First-principles data

PBEsol+D3(BJ) gives In3Al2GaN6 (P31m, #157) (remark: doubtful: it includes the strain energy of another functional's geometry) a mixing enthalpy with respect to P3m1 InAlN2 and P3m1 InGaN2 of -2.157 meV/atom.